Simulation summary

Task: estimate the r2SCAN+D3(BJ) result for C6N4 (space group Pm-3m).
Answer: conventional cell volume 129.5 Å³ and number of atoms in the cell 20